Calculated properties

[DFT (r2SCAN)] BeGeN2 (Pna21): shear modulus G = 157 GPa, elastic modulus = 377 GPa
[hybrid DFT (HSE06)] melilite-type Eu2MgSi2O7: calculated Eg^dir = 2.25 eV
[DFT (r2SCAN)] Ca2Rh2Sb (C2/c): absorption cross section per particle volume (C_abs/V) for a small sphere immersed in water, 400 to 700 nm = 19 μm²/μm³, absorption cross section per particle volume (C_abs/V) for a small sphere immersed in water, 700 to 1350 nm = 4.8 μm²/μm³
[DFT (r2SCAN)] Li8CdTl3 (Cm): Vzz(Cd) = 4.04 ×10²¹ V/m², asymmetry parameter of the electric field gradient at Cd = 0.25
[DFT (r2SCAN)] Cs2NaInI4 (P2/m): lowest ω_opt(Γ) (< 0 if imaginary) = 18.92 cm^-1, mean electronic dielectric constant ε∞ = 3.395, long-wavelength refractive index n∞ averaged over polarisation directions = 1.843
[r2SCAN+rVV10] SrCaBr4 (P2/m): electron effective mass = 0.67 m₀
[DFT (r2SCAN)] TaNi6Ga (P-6m2): 4p orbital population per Ga atom (occupied states) = 2.7, occupied Ga 4p band centre relative to EF = -4.34 eV
[DFT (r2SCAN)] YAg8 (I4/mmm): imaginary part of the dielectric constant due to interband transitions at 3 eV = 4.2, imaginary part of the dielectric constant due to interband transitions at 5 eV = 5.5
[DFT (r2SCAN)] LuTaP2 (P63/mmc), (20-21) surface plane: surface formation energy = 1.47 J/m^2
[DFT (r2SCAN)] Zr5Au3 (P4/mmm): shear modulus G = 39 GPa, elastic modulus = 106 GPa
[r2SCAN+rVV10] Fr2NaTl3Cl6 (Amm2): hole effective mass mh* harmonically averaged over directions = 0.814 m₀
[r2SCAN+rVV10] amorphous Si47N43O10 at 2.589 g/cm³ (remark: a learned potential made the glass): mean Born effective charge of nitrogen = -2.55 e, mean Born effective charge of oxygen = -2.11 e, mean Born effective charge of silicon = 2.79 e
[r2SCAN+rVV10] Mg(OH)2(0001) (P-3m1)/RuO2(101) (P42/mnm) stack (remark: this method missed its lab check): bulk static dielectric constant of the film material along the film normal = 4.10, high-frequency relative permittivity ε∞ of the film's bulk crystal along the interface normal = 2.56
[r2SCAN+rVV10 with HSE06 band edges] film of Ag3PSe4(010) (Pmn21) on YF3(101) (Pnma): valence-band offset (Ag3PSe4 minus YF3) = 4.86 eV, conduction-band offset (Ag3PSe4 minus YF3) = -4.13 eV
[DFT (r2SCAN)] FrRu2O8 (R-3m): CIE 1976 lightness = 47, a* coordinate in CIELAB color space = 1, CIELAB b* = -8, C* = 8
[DFT (r2SCAN)] HfVCu2Ge4 (P4mm): V magnetic moment = 0.12 Bohr magnetons